| formula | space group | theory | RPA stabilisation of the most favourable antiparallel state with respect to the ferromagnet [meV per magnetic atom] |
|---|---|---|---|
| AlCr7O12 | R-3 | derived from the RPA on the spins' coupling (on r2SCAN+U's orbitals) | 54 |
| TlCuMnS2 | I-4m2 | derived from the RPA on the spins' coupling (on r2SCAN+U's orbitals) | 98 |